DFT results

r²SCAN shifted to the HSE06 gap predicts that BaBi(PO4)2 (P-3, No. 147) has a 589 nm absorption coefficient due to k-conserving transitions of 20 per μm.